Simulation summary

zinc-blende GeSi (F-43m, cubic), point defect Ru(Ge) / r²SCAN with HSE06 band edges (remark: further charges may be stable) / ZPL for capture of a valence-band hole (initial charge state -1) 0.83 eV / relaxation energy E_rel (hole capture, initial charge -1) 0.21 eV / mean energy of the phonons coupled to hole capture by a centre of charge -1 30 meV / S (Huang–Rhys, lower bound) for h⁺ capture at q = -1 7.1 / classical barrier for nonradiative hole capture in charge state -1 0.44 eV / luminescence peak if a centre of charge -1 captures a hole radiatively 0.62 eV
BaSrMg2Co2Ga4 (P4/mmm, tetragonal), SL with (m, n) = (1, 1) / WC / DOS near EF (about ±0.4 eV) 0.559 states/eV per atom
Li3Zn2SbO6 (C2/m, monoclinic), point defect Mg(Li), Wyckoff position 4g (0, 0.33, 0), chemical potential limit giving the lowest defect formation energy / r²SCAN with HSE06 band edges (remark: further charges may be stable) / defect formation energy E^f for a mid-gap Fermi level -0.21 eV
CaSF (I4/mmm, tetragonal) / r²SCAN / ΔEf -2.89 eV per atom
CaCd2Sb2 (P-3m1) / HSE06 + spin-orbit coupling / σaa/τ at zero doping and T = 300 K 2.9e-05 ×10¹⁸ per Ω m s / σaa/τ at zero doping and T = 600 K 0.023 ×10¹⁸ per Ω m s / σaa/τ at zero doping and T = 900 K 0.30 ×10¹⁸ per Ω m s / σcc/τ at zero doping and T = 300 K 7.5e-06 ×10¹⁸ per Ω m s / σcc/τ at zero doping and T = 600 K 0.0094 ×10¹⁸ per Ω m s / σcc/τ at zero doping and T = 900 K 0.14 ×10¹⁸ per Ω m s
Ca2Pd2Zn (C2/c) / r²SCAN / ΔEf -0.69 eV per atom
amorphous 52.4B2O3·38.7SiO2·8.9Al2O3 / r²SCAN (remark: a learned potential made the glass) / DC dielectric constant 3.902
RbLiSnCl6 (P312), +1.6% biaxial strain in the (0001) plane / HSE06+BSE / exciton binding energy (lowest direct state) 2.052 eV / lowest bright exciton energy 2.998 eV
La4PtN2Te2 (C2/m, monoclinic) / r²SCAN+rVV10 shifted to the HSE06 gap / n(589 nm) at 4° from c 3.35 / refractive index at 589 nm nearly normal to the bc plane 3.67 / refractive index at 589 nm for light polarized along b 3.80
Ca2RuCu3Ge4 (P-4m2, tetragonal) / r²SCAN / mean atomic volume 17.3 A^3/atom
NiBe3 (I4/mmm) / r²SCAN / net spin moment 0.00 μB per atom
α-quartz SiO2 (P3221) / diffusion Monte Carlo on cohesion (with LDA's fixed nodes, against r²SCAN) / ΔE_coh (DMC − DFT) 0.07 eV per atom
Ag2PbO2 (C2/c, monoclinic), 300 K / r²SCAN / median free path of the heat carriers 12 nm / median group velocity of heat-carrying phonons 1.3 km/s / median lifetime of heat-carrying phonons 9.7 ps
Sc4RhPdCu2 (R-3m, rhombohedral) / r²SCAN / reflection dip wavelength λ_dip 440 nm / dip reflectance 26 %
BaLaCuSe3 (Cmcm, orthorhombic), hole transport / r²SCAN + spin-orbit coupling / Seebeck coefficient at 300 K and a carrier concentration of 1e+18 cm⁻³ 518 uV/K / Seebeck coefficient at 300 K and a carrier concentration of 1e+19 cm⁻³ 325 uV/K / Seebeck coefficient at 300 K and a carrier concentration of 1e+20 cm⁻³ 163 uV/K / Seebeck coefficient at 300 K and a carrier concentration of 1e+21 cm⁻³ 59 uV/K
Fm-3m MgS(100)/R-3m Sb2Te3(0001) / r²SCAN+rVV10 / separation work 0.32 J/m2 / shortest distance across the interface 3.31 Å / interface dipole potential step ΔV 0.08 eV
CeCr(BO3)2 (R-3, rhombohedral), 300 K / r²SCAN+U / cutoff frequency for 50% of the phonon heat transport in 100 nm grains 87 1/cm / cutoff frequency for 90% of the phonon heat transport in 100 nm grains 285 1/cm
WO(PO4) (Fddd) / r²SCAN+U / ΔEf -2.25 eV per atom
Ho2Mo2C3 (C2/m, monoclinic) / r²SCAN / ωp 2.93 eV / Fermi velocity vF (rms) 4.87 ×10⁵ m/s / λ × ρ0 29.8 ×10⁻¹⁶ Ω m² / minimum plasma frequency 2.32 eV / ħω_p (max) 3.38 eV / ρ × λ (best axis) 23.2 ×10⁻¹⁶ Ω m²
MgNi2In2 (P21/m, monoclinic) / r²SCAN / DOS at the Fermi level 0.55 per eV per atom
NiPd5Si3 (I-4m2, tetragonal), uniaxially strained by -1.5% along [100] / SevenNet-l3i5 (machine-learned potential) / mean atomic volume 15.3 A^3/atom
Rb2In2B2P4O16(OH)2 (P-1, triclinic) / r²SCAN shifted to the HSE06 gap / index of refraction at 43° to the b-axis for a wavelength of 589 nm 1.60 / n(589 nm) at 31° from c 1.61 / principal refractive index at 589 nm (43° from a) 1.62
Ba2LaIn3 (Cmmm, orthorhombic) / r²SCAN / main component Vzz of the EFG tensor at La -4.27 ×10²¹ V/m² / lanthanum electric field gradient (EFG) asymmetry parameter 0.60 / size of the La NMR quadrupolar coupling CQ 21.3 MHz / highest zero-field quadrupole resonance frequency of the La nuclei 4.39 MHz
La3Cu2Sn4 (C2/m, monoclinic) / r²SCAN / mean atomic volume 26.0 A^3/atom
TeSe (I4/mmm) / r²SCAN+rVV10 / main component Vzz of the EFG tensor at Te 3.80 ×10²¹ V/m² / tellurium electric field gradient (EFG) asymmetry parameter 0.00 / main component Vzz of the EFG tensor at Se -35.9 ×10²¹ V/m² / selenium electric field gradient (EFG) asymmetry parameter 0.00
Sc4BiSb2Se (P2/m, monoclinic) / r²SCAN / unscreened Drude plasma frequency ħω_p 3.37 eV / first (lowest) plasmon energy 15.95 eV / solar absorptance αs (opaque) 59 % / luminous transmittance T_lum for a 10 nm thin film 33 % / hyperbolic bandwidth 0.00 eV / mean interband ε″ (800–2500 nm) 9.2
HfTiCu2Sn4 (P4mm, tetragonal) / r²SCAN / imaginary part of the interband dielectric function at 3 eV 20 / imaginary part of the interband dielectric function at 5 eV 10
ZrTe2 (P63mc, hexagonal) / r²SCAN+rVV10 / DOS at the Fermi level (SOC included) 0.29 per eV per atom
Ag5BiSe4 (Immm) / r²SCAN / main component Vzz of the EFG tensor at Bi 1.92 ×10²¹ V/m² / bismuth electric field gradient (EFG) asymmetry parameter 0.60 / size of the Bi NMR quadrupolar coupling CQ 19.6 MHz / highest zero-field quadrupole resonance frequency of the Bi nuclei 3.18 MHz
Sc2Mg2PtAuZn2(001) surface (P-4m2, tetragonal), terminated by a half-occupied layer of AuZn, with ScMg beneath / r²SCAN / mean surface energy γ 1.43 J/m2 / average of the principal surface stresses (mean of both faces, tension positive) 1.2 N/m
2H-SiC (P63mc, hexagonal), uniaxially strained by -3% along [0001] / r²SCAN / a 3.083 Å / unit-cell parameter c 4.896 Å / ρ_calc 3.305 g/cm^3 / average nearest-neighbor distance 1.859 Å / shortest C nearest-neighbour distance 1.859 Å / maximum first-shell C–neighbour separation r_max 1.875 Å; vs lab value: unstrained SiC (α (2H), P63mc): density 3.18 g/cm³ (single crystal, whiskers); unstrained SiC (α, hexagonal, P63mc): a = 3.082, c = 5.039 Å
La6BiAs2S3 (C2/m) / r²SCAN+rVV10 / N_3p(EF) of S in states/(eV·S atom) 0.047